{"formula": "AlKGeO4", "sg": "I-4", "case": "at the lattice parameters of KAlSiO4", "xc": "r2SCAN+D3(BJ)-ATM", "min. optical phonon freq. at Γ (imag. as negative) [cm^-1]": 105.0, "direction-averaged optical dielectric constant": 2.468, "long-wavelength index of refraction (isotropic average)": 1.571, "signed birefringence (nε − nω)": -0.009}
{"formula": "ScAs3S6", "sg": "P21/m", "case": "conduction electrons", "xc": "r2SCAN + spin-orbit coupling", "remark": "The undoped crystal's own electrons and holes change the coefficient by 10 μV/K or more up to 10¹⁸ per cm³ at 900 K, and the second set's often at heavier doping and lower temperature too. Those values hang on the gap, and on giving electrons and holes the same relaxation time. r2SCAN usually makes a gap too narrow. HSE06 gives these bands a gap of 1.25 eV", "Seebeck coefficient α for a doping density of 1e+18/cm³ at 300 K [μV K⁻¹]": -498, "Seebeck coefficient α for a doping density of 1e+19/cm³ at 300 K [μV K⁻¹]": -302, "Seebeck coefficient α for a doping density of 1e+20/cm³ at 300 K [μV K⁻¹]": -120, "Seebeck coefficient α for a doping density of 1e+21/cm³ at 300 K [μV K⁻¹]": -19}
{"formula": "Ba3Sc2HfO9 (barium scandium hafnium oxide)", "sg": "P-3m1", "case": "-0.5% equibiaxial strain in (0001)", "xc": "vdW-DF-cx", "density of states within about 0.4 eV of the Fermi energy [states/eV per atom]": 0.790, "strain energy [meV atom⁻¹]": 0.515, "average in-plane stress (σxx + σyy)/2 (tensile > 0) [GPa]": -1.186}
{"formula": "a-Sn33.33O66.67", "case": "Cu_Sn center", "xc": "DFT-HSE06", "remark": "this method missed its lab check; a learned potential made the glass", "trap level σ over sites (vertical transition -2 → -1, energies from Ev) [eV]": 0.23}